Calculated properties

Task: estimate the r2SCAN meta-GGA result for SrNbNiAs2 (I-4m2).
Answer: wavelength (dip in reflectance) 700 nm and reflectance (dip in reflectance) 37 %